According to r2SCAN, Y3AlO in Pm-3m, No. 221 has a bulk modulus of 89 GPa.

At the AM05 level, antifluorite Na2S shows a bulk modulus of 28 GPa. In experiments on it, the bulk modulus is 49.4 GPa (antifluorite).

At the r2SCAN level, Pb4Sn2SbAsO13 in C2, No. 5 shows a bulk modulus of 144 GPa.

At the r2SCAN+rVV10 level, MgSiSe3 in P21/c shows a bulk modulus of 25 GPa.

At the r2SCAN+rVV10 level, MgHgSn2As4 in I-4, No. 82 shows a bulk modulus of 56 GPa.

At the r2SCAN level, Y2Ni3Rh in R-3m, No. 166 shows a bulk modulus of 138 GPa.

At the r2SCAN level, MnS2 in Pnnm, No. 58 shows a bulk modulus of 75 GPa. When MnS2 (hauerite, Pa-3) is measured, the bulk modulus is 76 GPa (static compression).

At the r2SCAN level, Sr3AlO in Pm-3m shows a bulk modulus of 43 GPa.

According to r2SCAN+rVV10, Hg2SiS4 in I-42m, No. 121 has a bulk modulus of 39 GPa.

According to r2SCAN, Y2FeRu3 in R-3m has a bulk modulus of 152 GPa.

At the r2SCAN+U level, NiSb(PO4)2 in P21/m shows a bulk modulus of 56 GPa.

At the r2SCAN level, TiWRh6 in P-6m2, No. 187 shows a bulk modulus of 283 GPa.

According to r2SCAN+U, Ba2FeO3F in P4/nmm, No. 129 has a bulk modulus of 94 GPa.

According to PET-MAD-S 1.6 (machine-learned potential), Sr4Se2BrCl3 in Cm, No. 8 has a bulk modulus of 19 GPa.

At the r2SCAN+rVV10 level, AgAlGeTe4 in I-4 shows a bulk modulus of 34 GPa.

According to SevenNet-0 (machine-learned potential), Sc4CoZnAlGa in R3m, No. 160 (1 + 1 superlattice) has a bulk modulus of 74 GPa.

At the N12 level, LiNbO3-type MgSiO3 shows a bulk modulus of 241 GPa. In the lab, MgSiO3 (perovskite, Pnma) shows a bulk modulus of 266 GPa (300 K).

At the r2SCAN level, La2PdAl3 in R-3m, No. 166 shows a bulk modulus of 80 GPa.

At the r2SCAN level, NaH3Se2O6 in P2_1/c, No. 14 shows a bulk modulus of 21 GPa.

According to r2SCAN, NaAuSn in Pnma, No. 62 has a bulk modulus of 51 GPa.

According to r2SCAN, wurtzite GaP in P63mc has a bulk modulus of 87 GPa. Experiment gives GaP (zincblende, F-43m) a bulk modulus of 88.7 GPa.

At the HSE06 level, LiFeTi2O6 in R3, No. 146 (remark: not the ground state) shows a bulk modulus of 167 GPa.

At the r2SCAN+U+rVV10 level, Rb2NiBr5 in I4mm, No. 107 shows a bulk modulus of 17 GPa.

At the r2SCAN level, Er2NiSn6 in Cmmm, No. 65 shows a bulk modulus of 71 GPa.